- MgGeTeO<sub>6</sub> [P4<sub>2</sub>nm, #102], temperature: 300: HSE06 hybrid DFT component of the lattice thermal conductivity tensor along c at 300 K (DFT-HSE06, BTE) 27.07 W/(m·K)
- Zn<sub>2</sub>SiS<sub>4</sub> [I-4, #82], temperature: 300: HSE06 hybrid DFT component of the lattice thermal conductivity tensor along c at 300 K (DFT-HSE06, BTE) 10.43 W/(m·K)
- SrPbDyTaO<sub>6</sub> [P2<sub>1</sub>/c, #14], temperature: 300: HSE06 hybrid DFT component of the lattice thermal conductivity tensor along c at 300 K (DFT-HSE06, BTE) 1.46 W/(m·K)